Calculated properties

| Formula | Space group | Theory | Remark | Result |
|---|---|---|---|---|
| Nb2WMo | P4/mmm | MACE-MPA-0 (machine-learned potential) | - | min. optical phonon freq. at Γ (imag. as negative) 124.0 cm⁻¹ |
| amorphous Al71B29 oxynitride with 23% N | - | r²SCAN | a learned potential made the glass | static relative permittivity 7.455 |